{"formula": "magnesium orthotellurate (Mg3TeO6)", "sg": "No. 146", "xc": "r2SCAN shifted to the HSE06 gap", "ordinary-ray index of refraction at a wavelength of 589 nm": 1.80, "n (E ∥ c, λ = 589 nm)": 1.79}
{"formula": "SrAgSi", "sg": "No. 194", "xc": "HSE06", "mean density of states in a window of roughly ±0.2 eV centred on EF [states/eV per atom]": 0.632}
{"formula": "BaPtSi", "sg": "No. 198", "xc": "r2SCAN", "avg. Bader vol. (Ba) [Å^3]": 26.4, "avg. Bader vol. (Pt) [Å^3]": 30.3, "avg. Bader vol. (Si) [Å^3]": 17.8}
{"formula": "Cs3NaTh2Te6", "sg": "C2/m", "xc": "r2SCAN+rVV10", "EFG Vzz (Na) [×10²¹ V/m²]": 0.60, "electric field gradient asymmetry η at the sodium nucleus": 0.07, "magnitude of CQ(Na) [MHz]": 1.51, "highest-frequency Na NQR line [MHz]": 0.758, "EFG Vzz (Th) [×10²¹ V/m²]": 8.58, "electric field gradient asymmetry η at the thorium nucleus": 0.90}